[DFT (LDA)] RuAl (P213): unit cell volume (8 atoms) = 107.4 Å³
[DFT-r2SCAN] HfMoB₂C (P6̄m2): unit cell volume = 100.7 Å³, number of formula units Z = 2, volume per atom = 10.07 Å³